gamma-Li3AsO4 (Pnma) was studied in PBE, where its unit-cell volume (Z = 4) equals 355.5 Å³.
Within PBE, Mg$_3$ZnSe$_4$ (R-3m) is found to have a unit-cell volume (hexagonal axes) of 501.6 Å³ and a number of formula units Z of 3.
Within PBEsol, Ac4Cu4O4SeS3 (I4mm) is found to have a unit-cell volume of 569.1 Å³ and a number of formula units Z of 2.
Within r2SCAN, BaTa2Nb2O6 (P4/mmm) is found to have a unit-cell volume of 143.2 Å³ and a number of atoms in the cell of 11.
CrW$_5$B$_8$ (C2) was studied in PBEsol, where its unit-cell volume equals 260.9 Å³ and its number of atoms in the cell equals 28.
BaPb$_3$Ti$_4$O$_{12}$ (I4mm) was studied in MACE-MPA-0 (machine-learned potential), where its unit-cell volume (40 atoms) equals 580.8 Å³.
wurtzite CdSe was studied in PBE+D3, where its unit-cell volume equals 113.7 Å³ and its number of atoms in the cell equals 4.
Within vdW-DF3-opt2, cubic CaTiO$_3$ (Pm-3m) is found to have a unit-cell volume of 57.20 Å³, a number of formula units Z of 1 and a volume per atom of 11.44 Å³.